Computed values

formula & space group & system & theory & remark & result \\
\hline
Al4CaO7 & C2/c & F atom occupying an O lattice site (FO), at (0.12, 0.25, 0.65), Wyckoff 8f, defect E_form minimized over allowed chemical potentials & r2SCAN with HSE06 band edges & - & midgap formation energy 0.13 eV \\
AlAgTeS & I212121 & (011) face, top layer Ag, then Te, from the bulk band edges & r2SCAN+rVV10 & - & surface ionization potential (IP) 5.44 eV \\
MgAl2Te4 & I-4 & (211) surface & DFT-r2SCAN & - & surface energy σ 0.45 J m-2 \\
SrP3 & C2/m & - & DFT-r2SCAN & - & distance to the convex hull 0.0 meV atom⁻¹; atomisation energy per atom 3.77 eV/atom; ρ 3.34 g/cc \\
SrBi2HfO6 & R3 & - & MACE-MPA-0+D3(BJ) (machine-learned potential) & - & volume per atom 15.7 Å³/atom \\
Pb5S2Se2Te & Cm & neutral Se vacancy (site 2 of 2), 30-atom cell, from the pure elements & r2SCAN+rVV10 & doubtful: it includes the strain energy of another functional's geometry & defect formation enthalpy ΔH_f 2.69 eV \\
ZnBi2O4 & C2/m & - & DFT-r2SCAN & - & electron effective mass m* 0.53 m_0 \\
SnMn7N2 & P4/mmm & - & DFT-r2SCAN & - & net magnetization 0.23 T; spin polarization at E_F -20 % \\
C5H11N13O7 & P-1 & - & r2SCAN+rVV10 shifted to the HSE06 gap & - & long-wavelength index of refraction 1.76; electronic dielectric constant 3.10; index of refraction at 589 nm 1.81; optical birefringence (λ → ∞) 0.468; birefringence at a wavelength of 589 nm 0.523; Abbe coefficient 21 \\
Cu8SeS5 & F-43m & - & DFT-HSE06 & - & computed band gap E_g 0.00 eV \\
Ni2PtSi4 & R-3m & - & DFT-HSE06 & - & enthalpy of formation -0.52 eV/atom \\
PuCrO6 & C2 & - & DFT-HSE06 & - & computed band gap E_g 2.96 eV \\